Calculated properties

Au2(SeO3)2(SeO4) (Cmc21), S on O's site, site 8b at 0.08 0.04 0.18 by r2SCAN+rVV10 with HSE06 band edges -> transition level above valence band (+1/0) 0.89 eV, transition level below conduction band (+1/0) 1.78 eV
ordered CaSe0.2S0.8 (C2/m, No. 12), manganese substituting for calcium (Mn_Ca), site 4i at 0.4 0 0.6 by r2SCAN with HSE06 band edges -> transition level above valence band (+2/+1) 0.10 eV, transition level below conduction band (+2/+1) 3.13 eV, transition level above valence band (+1/0) 0.59 eV, transition level below conduction band (+1/0) 2.64 eV